Calculated properties

vdW-DF-C09 run on ordered ZrTa₀.₅Nb₂.₅Se₆ [P1] (remark: doubtful: it includes the strain energy of another functional's geometry) finished: ΔHf = -0.89 eV/atom
r2SCAN run on BaBi₂O₅ [Cmcm] finished: interband imaginary permittivity ε″ at 0.5 eV = 12, interband imaginary permittivity ε″ at 0.75 eV = 10, interband imaginary permittivity ε″ at 1 eV = 11, interband imaginary permittivity ε″ at 1.25 eV = 13, interband imaginary permittivity ε″ at 1.5 eV = 4.5, interband imaginary permittivity ε″ at 2 eV = 0.73
r2SCAN+rVV10 run on KNa₂TlCl₆ [R3] finished: normalized first moment of the occupied Cl 3p projected density of states about the VBM = -0.81 eV
r2SCAN run on Sr₄Ru₃O₁₀ [I4/mmm] finished: elastic constant C11 = 341 GPa, elastic constant C12 = 81.1 GPa, elastic constant C13 = 83.1 GPa, elastic constant C33 = 311 GPa, elastic constant C44 = 69.6 GPa, elastic constant C66 = 68.7 GPa
HSE06 run on Ni3Ga2Al [P-3m1], Si substituting for Ga, 1 in 12 finished: ΔE_sub = -0.24 eV
PBEsol run on Ti₂TaAlC₂ [P3m1] finished: atomic volume = 12.7 Å³ per atom
r2SCAN+U run on YCu₂F₆ [C2/m] finished: plasma frequency = 0.96 eV, rms band velocity at the Fermi level = 1.11 ×10⁵ m/s, product of resistivity and mean free path = 59.4 ×10⁻¹⁶ Ω m², lowest plasma frequency ωp = 0.17 eV, largest principal plasma frequency = 1.64 eV, resistivity–mean free path product along the best axis = 20.4 ×10⁻¹⁶ Ω m²
r2SCAN run on LiMnSi [P4/nmm] (remark: the magnetic order is undecided) finished: net spin moment = 0.00 μB/atom
r2SCAN+U run on LiNbO3-type MnSnO₃ finished: modulus of the Mn atomic spin moment with SO coupling = 4.17 μ_B
r2SCAN run on BaNi₂In [P6₃/mmc] finished: Ni quadrupolar coupling magnitude = 16.1 MHz, highest nuclear quadrupole resonance frequency of nickel = 8.03 MHz, indium electric field gradient (Vzz) = 23.9 ×10²¹ V/m², EFG asymmetry parameter η at the In site = 0.00, In quadrupolar coupling magnitude = 446 MHz, highest nuclear quadrupole resonance frequency of indium = 74.4 MHz
r2SCAN run on Na₃VO₄ [P1̄] finished: atomic volume = 13.2 Å³ per atom
r2SCAN+rVV10 with HSE06 band edges run on Ag₃NbS₄ [P4̄3m], N incorporated on the S sublattice (N_S) (remark: further charges may be stable) finished: number of unpaired electrons per defect of charge +1 = 2, number of unpaired electrons per defect of charge 0 = 1, number of unpaired electrons per defect of charge -1 = 0.00